DFT results

Calculations on Mg2BeHg3Se3Te3 in Cm with r2SCAN meta-GGA yield a unit cell volume (Z = 2) of 697.4 Å³ and a volume per atom of 29.06 Å³.
With r2SCAN meta-GGA, we obtain for thortveitite-type Sc₂Ge₂O₇ a conventional cell volume (Z = 2) of 276.2 Å³ and a volume per atom of 12.55 Å³.